| Formula | Space group | Functional | Volume of the conventional unit cell (Z = 6) [Å³] | Volume per atom [Å³] |
|---|---|---|---|---|
| LiMnF3 | P1 | r²SCAN | 336.9 | 11.23 |